First-principles data

Ru2NdAsP [I4mm, #107] by DFT-r2SCAN → cell volume (Z = 2) 175.8 Å³
ordered Hf0.5Zr0.5C [I41/amd, #141] by DFT-PBEsol → cell volume 199.5 Å³, number of atoms in the cell 16
LaScGe [I4/mmm] by DFT-r2SCAN → cell volume 312.8 Å³, number of formula units Z 4
La4YSi2O12 [Cm] by DFT-PBEsol → cell volume (38 atoms) 519.0 Å³, volume per atom 13.66 Å³
alpha-PbO2-type MnF2 by r²SCAN+U → cell volume 154.7 Å³, number of atoms in the cell 12
CdPbTe2 [P3m1, #156] by DFT (LDA) → cell volume 152.9 Å³, number of atoms in the cell 4
RuMgF6 [R-3, #148] by DFT-r2SCAN → cell volume (hexagonal axes, Z = 3) 300.5 Å³
Al2GaPSb2 [P3m1, #156] by DFT-PBE → cell volume 321.7 Å³, number of formula units Z 2, volume per atom 26.81 Å³
AgCs2FrAt4 [Cm, #8] by r²SCAN+rVV10 → cell volume (16 atoms) 784.0 Å³
Sr2SBr2 [R-3m, #166] by rVV10 → cell volume (hexagonal axes) 488.5 Å³, number of atoms in the cell 15
CuAs2O6 [P-1, #2] by r²SCAN+D3(BJ) → cell volume 120.8 Å³, number of formula units Z 1
SrBO2(OH) [P21/c] by DFT-r2SCAN → cell volume 286.6 Å³, number of formula units Z 4